{"formula": "Ca2ZnBiN", "sg": "P4/mmm", "xc": "r²SCAN", "mean interband ε″ (800–2500 nm)": 8.2}
{"formula": "Ti4Nb2CN5", "sg": "C2/m", "case": "(100) surface, 9.1 Å film", "xc": "GGA-PBEsol", "WF [eV]": 3.3}
{"formula": "Sc3BS6", "sg": "Cmc21", "xc": "r2SCAN+SOC", "energy separation of the spin-split valence bands [meV]": 6, "spin splitting of the conduction band [meV]": 0.00}
{"formula": "AuGe12Si16P3", "sg": "P1", "xc": "r²SCAN", "hole effective mass at 14° from the c axis [m_e]": 0.29, "hole effective mass m_h* at 25° to the [11−1] axis [m_e]": 0.52, "hole effective mass m_h* at 5° to the [1−10] axis [m_e]": 1.0}
{"formula": "ZrSi2O6", "sg": "C2/c", "case": "Zr_i", "xc": "r2SCAN with HSE06 band edges", "(0/1+) defect level above the top of the valence band [eV]": 5.48, "(0/1+) defect level below the bottom of the conduction band [eV]": 1.30, "(1-/0) defect level above the top of the valence band [eV]": 5.93, "(1-/0) defect level below the bottom of the conduction band [eV]": 0.85, "(2-/1-) defect level above the top of the valence band [eV]": 6.32, "(2-/1-) defect level below the bottom of the conduction band [eV]": 0.46}
{"formula": "quartz-type aluminum arsenate", "case": "electrons in the conduction band", "xc": "HSE06+SOC", "Seebeck coefficient α for a doping density of 1e+18/cm³ at 300 K [μV K⁻¹]": -402, "Seebeck coefficient α for a doping density of 1e+19/cm³ at 300 K [μV K⁻¹]": -211, "Seebeck coefficient α for a doping density of 1e+20/cm³ at 300 K [μV K⁻¹]": -67}
{"formula": "InAl5P2As4", "sg": "P3m1", "case": "at a pressure of 0.5 GPa", "xc": "GGA-PBEsol", "hole effective mass (harmonic mean over directions) [m_e]": 0.266}
{"formula": "Ag4CdSi2S7", "sg": "Cc", "case": "holes", "xc": "r2SCAN+SOC", "maximum S²σ/τ at 300 K [×10¹⁰ W/(m K² s)]": 6.5, "maximum S²σ/τ at 600 K [×10¹⁰ W/(m K² s)]": 9.2, "maximum S²σ/τ at 900 K [×10¹⁰ W/(m K² s)]": 9.8}
{"formula": "cubic Sc2O3(110) with a body-centered cubic Ta(110) overlayer", "xc": "r2SCAN+rVV10 with HSE06 band edges", "remark": "this method failed a lab check: a barrier's change between two metals on one substrate", "n-type barrier height [eV]": 1.32, "p-type barrier height [eV]": 4.36}
{"formula": "lithium tantalate", "sg": "Pnma", "case": "N_O, Wyckoff 8d, x = 0.2, y = 0.6, z = 0.71", "xc": "r2SCAN with HSE06 band edges", "(2+/3+) defect level above the top of the valence band [eV]": 1.60, "(2+/3+) defect level below the bottom of the conduction band [eV]": 2.64, "(1-/0) defect level above the top of the valence band [eV]": 1.81, "(1-/0) defect level below the bottom of the conduction band [eV]": 2.43}
{"formula": "Mg2Ni4Si3", "sg": "Cmce", "xc": "r²SCAN", "electronic density of states at the Fermi level N(E_F) [per eV per atom]": 0.41}
{"formula": "Fm-3m AgCl(110) on Ia-3 Y2O3(110)", "xc": "r2SCAN+rVV10 with HSE06 band edges", "valence-band offset (AgCl minus Y2O3) [eV]": 1.52, "conduction-band offset (AgCl minus Y2O3) [eV]": -1.80}
{"formula": "ThGeSe(001)", "sg": "I4/mmm", "case": "top layer Se, then Th", "xc": "r²SCAN", "surface energy σ [J m⁻²]": 0.4}
{"formula": "Au3BiSe4", "sg": "I-42m", "xc": "r2SCAN+D3(BJ)", "electronic DOS in a window of about ±0.2 eV centered on the Fermi energy [states/eV per atom]": 0.577}
{"formula": "olivine nickel(III) phosphate", "xc": "r2SCAN+U", "O rms displacement from equilibrium along a, ⟨u_a²⟩^(1/2), at 298 K [Å]": 0.081, "rms displacement of O along the b axis at 298 K [Å]": 0.089, "u_rms of O along c at 298 K [Å]": 0.080}
{"formula": "δ-yttrium pyrosilicate(210)", "sg": "Pnma", "case": "top layer O, then O and O", "xc": "r²SCAN", "surface energy σ [J m⁻²]": 1.2}